First-principles data

monoclinic ZrO2 (P21/c), Ti on Zr's site next to a vacancy of Zr
functional: hybrid DFT (HSE06)
remark: the host may rearrange around Ti_Zr–v_Zr(0); Ti_Zr–v_Zr can rearrange into a lower defect
magnetic moment (q = 0): 0 Bohr magnetons

Ca-Lu-Co compound CaLu2Co9 (No. 166), (0001) surface plane
functional: DFT (r2SCAN)
E_surf: 1.9 J/m2